Simulation summary

[r²SCAN] Zr₂HIBr₅ (Pm): Drude plasma frequency anisotropy ratio at the r2SCAN level (largest over second largest of the three axes) = 10.1